Calculations on monoclinic Sc$_{2}$Pd$_{2}$Ga$_{3}$ in C2/m with r2SCAN yield an energy above hull (E$_{hull}$) of 60 meV/atom, a cohesive energy of the solid of 4.31 eV per atom, a density of states at the Fermi energy of 0.57 per eV per atom, a band value of the electronic specific heat coefficient of 9.38 mJ/(mol K²) and a calculated density of 7.08 g/cm³.
Calculations on monoclinic Ba$_{6}$RhPdAg$_{2}$ in P2$_{1}$/c with r2SCAN yield an energy above hull (E$_{hull}$) of 29 meV/atom, a cohesive energy of the solid of 3.04 eV per atom, a density of states at the Fermi energy of 0.73 per eV per atom, a band value of the electronic specific heat coefficient of 17.3 mJ/(mol K²) and a calculated density of 5.18 g/cm³.
With r2SCAN, we obtain for orthorhombic ScUSe$_{3}$ in Cmcm an energy above hull (E$_{hull}$) of 0.0 meV/atom, a cohesive energy of the solid of 5.26 eV per atom, a density of states at the Fermi energy of 0.10 per eV per atom, a band value of the electronic specific heat coefficient of 1.20 mJ/(mol K²), a calculated density of 7.10 g/cm³ and an energy of formation including the spin-orbit interaction of -1.826 eV per atom.
Calculations on Ti8WGa2 in C2/m with r2SCAN yield an energy above hull (E$_{hull}$) of 54 meV/atom, a cohesive energy of the solid of 4.85 eV per atom, a density of states at the Fermi energy of 0.84 per eV per atom, a band value of the electronic specific heat coefficient of 21.8 mJ/(mol K²), a calculated density of 6.46 g/cm³ and an energy of formation including the spin-orbit interaction of -0.204 eV per atom.